Computed values

Formula, Space group, System, Theory, Result
HfSe1.778S0.222, "P-3m1, trigonal", random alloy, HSE06, "Ec(M) − E_VBM 1.37 eV; band gap from the valence band maximum to the conduction band edge near k = (0, 0.29, 0.26) 1.59 eV"
LaSc0.5Lu0.5O3, "Pnma, orthorhombic", random alloy, HSE06, "band gap from the valence band maximum to the conduction band edge near k = (0.05, 0.04, 0.25) 6.01 eV; gap from the valence-band maximum to the conduction-band edge at zone-boundary k = (0.5, 0, 0.5) 6.39 eV"